Calculated properties

Calculations on orthorhombic BaLaCuTeS2 (space group Cmcm) with HSE06 + spin-orbit coupling yield an intrinsic Seebeck coefficient at 900 K of -76 μV K⁻¹.
Calculations on tetragonal Sr2Zn4Ga3Si (space group P-4m2) with DFT-r2SCAN yield a mean atomic volume of 19.9 Å3/atom.
With r2SCAN + spin-orbit coupling, we obtain for electron carriers in orthorhombic Sr2SnS3 (space group Immm) a max. power factor/τ (Seebeck magnitude ≥ 100 μV/K, T = 300 K) of 27 ×10¹⁰ W/(m K² s).
With DFT-r2SCAN, we obtain for cubic Ti4Co7Ge6 (space group Im-3m) a Co–Ge nearest-neighbor distance of 2.37 angstrom and a Ti–Co nearest-neighbor distance of 2.69 angstrom.
With DFT-r2SCAN, we obtain for laurionite-type Sr(OH)I a modulus of rigidity of 13 GPa and a Young's modulus E of 33 GPa.
With DD-RSH-CAM, we obtain for a W_Zr center in polar orthorhombic ZrO2 (remark: further charges may be stable) a (2+/1+) charge transition level above the VBM of 3.37 eV, a (2+/1+) charge transition level below the CBM of 3.08 eV, a (1+/0) charge transition level above the VBM of 3.67 eV, a (1+/0) charge transition level below the CBM of 2.78 eV, a (0/1-) charge transition level above the VBM of 4.97 eV and a (0/1-) charge transition level below the CBM of 1.48 eV.
Calculations on electron carriers in monoclinic LiTlHPO3 (space group C2) with HSE06 + spin-orbit coupling yield a thermopower S with 1e+18 carriers/cm³ at room temperature of -684 μV K⁻¹, a thermopower S with 1e+19 carriers/cm³ at room temperature of -486 μV K⁻¹, a thermopower S with 1e+20 carriers/cm³ at room temperature of -290 μV K⁻¹ and a thermopower S with 1e+21 carriers/cm³ at room temperature of -113 μV K⁻¹.
With r2SCAN+rVV10, we obtain for triclinic C14H14O3 (space group P-1) a K/μ of 2.24, a longitudinal sound velocity of 3.85 km/s, a v_t of 2.04 km/s, a mean sound speed of 2.28 km/s, a T_D of 335 K and a κ_min of 1.1 W/(m·K).
Calculations on a Li_Sr center in tetragonal SrWO4 (space group P4/nbm) (in the growth regime where the defect forms most readily) with r2SCAN with HSE06 band edges yield a midgap formation energy of 1.00 eV.
With DFT-r2SCAN, we obtain for monoclinic Cu2SnS2 (space group Pm) a highest lattice vibrational frequency of 331 cm-1, a centroid of the phonon DOS of 149 cm-1, a Debye temperature from the first moment of the phonon density of states of 286 K, a widest phononic band gap of 23 cm-1, a ZPE of 27.7 meV per atom and a constant-volume specific heat capacity at 298 K of 0.379 J/(g K).
With DFT-PBEsol, we obtain for cubic TiIrRhGa (space group F-43m) a minimum optical phonon frequency ω_min at the Γ point (imaginary modes negative) of 121.9 cm-1.
With r2SCAN+rVV10, we obtain for a-Mg0.39Al0.35Si0.26O1.44 (remark: a learned potential made the glass) a density of 2.91 g/cc.
Calculations on K2Co3Se4 (space group Fmmm) with DFT-r2SCAN yield an energy offset ΔE to the next same-spin valence band of 0.00 eV.
Calculations on tetragonal Cs4RbCuO2Te (space group P4/mmm) with MACE-MPA-0 (machine-learned potential) yield a bulk modulus B of 20 GPa.
With r2SCAN+rVV10, we obtain for tetragonal AmScSb (space group P4/nmm) an abs(m_spin) on Am (SOC) of 6.57 Bohr magnetons, an abs(m_spin) on Sc (SOC) of 0.79 Bohr magnetons and a total spin magnetization with SOC of 8.74 μB per formula unit.
With DFT-r2SCAN, we obtain for orthorhombic NbMo2Si6 (space group C222) an average Nb Bader charge of 0.84 e, an average Mo Bader charge of 0.24 e and an average Si Bader charge of -0.22 e.
Calculations on the (110) surface of MgAg2TeSe4 (space group Imma) (5.6 Å film) with DFT-PBEsol yield an avg. NN distance r_NN of 2.587 angstrom, a slab thickness between the outermost nuclei of 3.997 angstrom and a separation of the closest pair of atoms of 2.529 angstrom.
Calculations on orthorhombic TaTe2 (space group Pnma) with r2SCAN+rVV10 yield an interband ε_2 at 0.5 eV of 30, an interband ε_2 at 0.75 eV of 26, an interband ε_2 at 1 eV of 20, an interband ε_2 at 1.25 eV of 13, an interband ε_2 at 1.5 eV of 11 and an interband ε_2 at 2 eV of 9.3.
With r2SCAN+rVV10, we obtain for Au(111) in contact with Pt2Si(100) an interfacial cleavage energy of 2.37 J/m², a min(W_sep, 2γ_metal) of 2.37 J/m², a contact angle of 20 deg and an interfacial spacing d of 2.28 angstrom.
With DFT-r2SCAN, we obtain for tetragonal SrNi2P4 (space group I4/mmm) a real dielectric function ε_1(633 nm) of 5.9 and an imaginary part of the relative permittivity at 633 nm of 14.
Calculations on triclinic Ag2HgF6 (space group P-1) with r2SCAN+rVV10 yield an energy above the ground-state hull of 51 meV per atom, a cohesive energy E_c of 2.78 eV per atom, a density of 6.83 g/cc and an energy of formation including the spin-orbit interaction of -1.395 eV per atom.
With DFT-r2SCAN, we obtain for monoclinic Li2Cu2TeO6 (space group C2/m) an abs(m_spin) on Cu (SOC) of 0.65 Bohr magnetons.
Calculations on tetragonal Nb2CrMn (space group P4/mmm) with DFT-r2SCAN yield a Fermi-level DOS projected onto Nb 4d orbitals (per eV per Nb atom) of 0.25, a Fermi-level DOS projected onto Cr 3d orbitals (per eV per Cr atom) of 0.58 and a Fermi-level DOS projected onto Mn 3d orbitals (per eV per Mn atom) of 0.41.
Calculations on Co4Ge5 (space group P-4c2) with DFT-r2SCAN yield a Co–Ge nearest-neighbor distance of 2.28 angstrom.